Ag6Si [C2/m] | r²SCAN | density ρ 9.451 g/cm³ | avg. NN distance r_NN 2.619 angstrom | a 9.627 angstrom | b-axis length 4.545 angstrom | lattice constant c 5.436 angstrom | β angle of the conventional unit cell 93.96 deg